compound  space group  theory  cell volume V [Å³]  number of formula units Z
tetragonal HgNa2S2  I4/mmm  HSE06  263.5  2